Computed values

formula	space group	method	cell volume (Z = 8) [Å³]
orthorhombic ZnSb	Pbca	r²SCAN+rVV10	384.8